Crystal	Space group	Functional	Average distance from the P site to its 4 nearest neighbors [Å]
InGaAl8As4P6	Pm	r2SCAN	2.411